Q: What does SCAN give for HfIr₃H in Pm-3m?
A: The cell volume V is 61.90 Å³, the number of atoms in the cell is 5 and the volume per atom is 12.38 Å³.

Task: estimate the r2SCAN+rVV10 result for C14H16MnN2O6 in P21/c.
Answer: cell volume V (78 atoms) 684.1 Å³ and volume per atom 8.770 Å³

Q: What does SevenNet-l3i5 (machine-learned potential) give for Ba2CuO4 in I4/mmm?
A: The cell volume V (Z = 2) is 218.3 Å³.

Q: What does GGA-PBE give for SnSi3 in P3m1?
A: The cell volume V (4 atoms) is 95.86 Å³.